Computed values

When NiSi2 (Cmcm) is calculated with DFT-r2SCAN, the total magnetic moment per formula unit is 0.00 μB.

We ran r2SCAN+rVV10 on Pb2Zn3F12 (R-3, no. 148) and found that its magnetic moment is 0.00 μB per formula unit.

When CrCo5 (P-62m) is calculated with DFT-PBEsol (remark: doubtful; another spin order may be lower), the magnetic moment is 3.60 μB/formula unit.

We ran DFT-r2SCAN on Cu5MgO8 (P2_1/c, no. 14) and found that its total spin moment is 0.00 μB/formula unit.

When RbCuMnSe2 (I-4m2, no. 119) is calculated with DFT-r2SCAN, the total magnetic moment is 0.00 μB/formula unit.

We ran r2SCAN+U+rVV10 on LiWN2Cl4 (I-4, no. 82) and found that its magnetic moment per formula unit is 3.00 μB.

When BaSr2MnF10 (Cmcm, no. 63) is calculated with DFT-r2SCAN (remark: another spin order may be lower), the magnetic moment is 3.00 μB/formula unit.

We ran r2SCAN+rVV10 on RbMo3Te3 (P6_3/m, no. 176) and found that its total magnetic moment is 0.00 μB per formula unit.

When CdBeSi2N4 (Pmn2_1, no. 31) is calculated with r2SCAN+rVV10, the total spin moment is 0.00 μB per formula unit.

When Y2FeC2 (C2/m, no. 12) is calculated with DFT-r2SCAN, the magnetic moment is 0.00 μB/formula unit.

We ran WC on Co2B (I4/mcm) and found that its net moment is 1.91 μB/formula unit.

When NdPd2As2 (I4/mmm, no. 139) is calculated with DFT-PBE (remark: other calculations of this phase find no net moment), the net magnetic moment is 3.38 μB/formula unit.

We ran DFT (LDA) on TaPdNi2Ge2 (P4mm, no. 99) and found that its magnetic moment per formula unit is 0.00 μB.

We ran vdW-DF-cx on LaIrCo2 (C2/m, no. 12) (remark: another spin order may be lower) and found that its magnetic moment per formula unit is 1.75 μB.

When Cd5O2(OH)6 (R-3m) is calculated with r2SCAN+rVV10, the total magnetic moment per formula unit is 0.00 μB.

We ran DFT-r2SCAN on Ti3Zn2Sn (Cmmm) and found that its net magnetic moment is 0.00 μB/formula unit.

When Cu16SnSi7O24 (Pm, no. 6) is calculated with B3LYP, the total spin moment is 0.00 μB per formula unit.

When MgSn(CO3)2 (R-3, no. 148) is calculated with optB86b-vdW, the net magnetic moment is 0.00 μB/formula unit.

We ran HSE06+D3 on MnIrSn (F-43m) (remark: in its own antiferromagnetic order) and found that its total magnetization per formula unit is 0.00 μB.

When Ca2RhF8 (C2/m, no. 12) is calculated with DFT-PBEsol, the net moment per formula unit is 1.00 μB.

We ran DFT-r2SCAN on Pb3Fe2CrO8 (P21) (remark: another spin order may be lower) and found that its magnetic moment is 12.00 μB per formula unit.

When CaAg2Te2 (P-3m1, no. 164) is calculated with r2SCAN+rVV10, the magnetic moment is 0.00 μB per formula unit.

We ran DFT-r2SCAN on Na3Mg2OsO6 (C2/m, no. 12) and found that its net magnetic moment is 0.00 μB per formula unit.

When TiCr2AlC2 (P6_3/mmc, no. 194) is calculated with DFT-r2SCAN, the magnetic moment is 0.00 μB/formula unit.